Simulation summary

BiMoO4 (Cmcm) by HSE06 with spin-orbit coupling → topological bandgap E_g,topo (HSE06) 0.00 eV